Calculated properties

* Ti2NbRh2Al5 (P4/mbm): r²SCAN mean Bader basin volume (Ti) 11.3 Å³, mean Bader basin volume (Nb) 20.3 Å³, mean Bader basin volume (Rh) 28.4 Å³, mean Bader basin volume (Al) 11.3 Å³
* Fr3HCl2 (P-3m1): PBEsol volume 40 Å³ per atom
* chalcopyrite BeSiAs2: HSE06 calculated least direct gap 1.66 eV, calculated band gap with spin-orbit coupling 1.56 eV
* Pd2AgAl8 (C2/m): r²SCAN unscreened plasma energy of free electrons 5.25 eV, least unscreened plasma energy over polarisations 5.02 eV, lowest plasmon 16.85 eV, plasmonic quality −ε1/ε2 at 633 nm 0.08, sunlight absorbed by an opaque piece 34 %, daylight through a 10 nm film 12 %
* KBO2 (R-3c), substitutional Si on the B site (Si_{B}), substituted fraction x = 1/12: HSE06 substitution energy 3.2 eV
* Cu2InGaSe2S2 (Fmm2): PBEsol lowest optical phonon at the zone centre (negative if imaginary) 58.80 cm⁻¹
* Fe3Rh4Zn (R-3m), (10-11) surface, Zn-terminated, with Rh beneath: r²SCAN work function 4.3 eV
* Y3Au2Al4 (C2/m): r²SCAN states at Fermi level with spin-orbit coupling 0.38 per eV per atom
* Ba2AgAu (Pmc21): r²SCAN reflectance (450 nm) 43 %, reflectance (550 nm) 48 %, reflectance (633 nm) 53 %, reflectance (650 nm) 54 %
* Pb2CdUO6 (P21/c): r²SCAN elastic constant (C46) -0.9 GPa
* Sr2PtP2 (C2/m): HSE06 calculated band gap with spin-orbit coupling 0.00 eV
* CaAl2S4 (Pnma), T = 300 K: r²SCAN median free path (heat carriers) 35 nm, median speed (heat carriers) 3.2 km/s, median lifetime (heat carriers) 10 ps
* Pd12Pt3Au (P4/mmm): r2SCAN+SOC orbital moments (spins along c, Au) 0.030 μB, orbital moments (spins along a, Au) 0.027 μB
* NbNi12Sb3 (P4/mmm): r²SCAN bulk modulus 192 GPa
* MgNiGe2O6 (C2/c): r2SCAN+U electrons per atom (filled shells, Ni 3d) 8.2, band centre from the valence band top (filled shells, Ni 3d) -2.14 eV, electrons per atom (filled shells, Ge 4s) 0.5, band centre from the valence band top (filled shells, Ge 4s) -7.69 eV, electrons per atom (filled shells, Ge 4p) 1.0, band centre from the valence band top (filled shells, Ge 4p) -4.56 eV
* CuZnBi (F-43m), in the unit cell of CuSnBi: PBEsol lowest optical phonon at the zone centre (negative if imaginary) 33.01 cm⁻¹